Simulation summary

InTeS (Cmcm), P = 3 GPa | GGA-PBEsol (remark: doubtful: the k-mesh, or the interpolation on it, may be too coarse) | lowest Γ-point phonon frequency excluding acoustic modes (imaginary reported as negative) -58.97 1/cm
AgScSnTe$_3$ (P2$_1$/m) | HSE | calculated electronic band gap 1.0 eV
malayaite (CaSnSiO$_5$) | r²SCAN | O 2p PDOS per atom integrated over occupied states 5.2 | occupied O 2p band centre relative to the VBM -2.22 eV
ordered GaAs$_{0.25}$P$_{0.75}$ (P$\bar{4}$3m), hole transport | HSE06 + spin-orbit coupling | (PF/τ)_max (300 K, abs(S) ≥ 100 μV/K) 10 ×10¹⁰ W/(m K² s)
Sr2Zr3O8 (C2/m), electrons | r²SCAN + spin-orbit coupling | thermopower at 900 K for a doping level of 1e+18 cm⁻³ -712 μV/K | thermopower at 900 K for a doping level of 1e+19 cm⁻³ -514 μV/K | thermopower at 900 K for a doping level of 1e+20 cm⁻³ -319 μV/K | thermopower at 900 K for a doping level of 1e+21 cm⁻³ -149 μV/K
CaGaAlSe$_2$S$_2$ (P2$_1$), (010) plane strained biaxially by +1.6% | r²SCAN+D3(BJ)-ATM | strain energy 4.460 meV per atom | mean in-plane stress σ$_∥$ (positive = tensile) 1.801 GPa
Fe$_2$Rh$_8$Zn$_2$Sn$_3$Pb (I4/mmm) | HSE (remark: doubtful: it includes the strain energy of another functional's geometry) | ΔH$_f$ -0.6 eV/atom
Tl2FeSnCl6 (P-1) | r²SCAN+U+rVV10 | distance to the convex hull 45 meV per atom | density 4.85 g/cm³ | DFT+SOC formation energy -1.113 eV/atom
Zr$_2$CAs (R3m) | GGA-PBEsol | single-crystal elastic constant C13 141.5 GPa | single-crystal elastic constant C33 266.4 GPa | single-crystal elastic constant C44 128.3 GPa | direction-averaged Drude plasma frequency 4.089 eV | unscreened plasma energy in the basal plane 4.127 eV | Drude plasma energy ħω_p along the c axis 4.013 eV
Sc$_2$Fe$_3$Si (P6$_3$/mmc), (20$\bar{2}$3) slab | r²SCAN | E$_{surf}$ 2.1 J m⁻²
In$_2$HfO$_5$ (Pnma) | HSE | HSE06 lattice thermal conductivity in the a direction at 300 K from the phonon BTE 2.90 W m-1 K-1 | phononic thermal conductivity κ$_{ph}$ parallel to the crystallographic b axis at 300 K from the BTE at the HSE06 level 2.70 W m-1 K-1 | lattice thermal conductivity along the c axis at 300 K (BTE, HSE06) 2.05 W m-1 K-1 | phonon mean free path at 50% cumulative lattice thermal conductivity at 300 K (BTE, HSE06) 15.0 nm | direction-averaged LTC in the isotopically pure limit at 300 K (phonon BTE at the HSE06 level) 2.56 W m-1 K-1 | HSE06-BTE ratio of four-phonon to total scattering for heat-conducting modes at T = 300 K 8.3 %
AgBi$_3$O$_2$(PO$_4$)$_2$ (P1) | r²SCAN | NN P–O separation 1.53 Å | NN Bi–O separation 2.16 Å | NN Ag–O separation 2.27 Å
Nb$_{12}$VAl$_3$ (Pmmm) | r²SCAN | net magnetic moment μ 0.1 μB per atom
TiTa2Al (P4/mmm) | r²SCAN | C$_{abs}$/V of a small sphere in water (400–700 nm) 12 μm²/μm³ | C$_{abs}$/V of a small sphere in water (700–1350 nm) 4.0 μm²/μm³
BaZnGa$_2$Sn (Imm2) | r²SCAN | ΔH$_f$ -0.5 eV/atom
BaYAgO3 (P21/m) | r²SCAN | Ag 4d PDOS per atom integrated over occupied states 9.7 | occupied Ag 4d band centre relative to the VBM -2.72 eV | Ba 5p PDOS per atom integrated over occupied states 5.8 | occupied Ba 5p band centre relative to the VBM -11.02 eV | Y 4d PDOS per atom integrated over occupied states 1.2 | occupied Y 4d band centre relative to the VBM -2.21 eV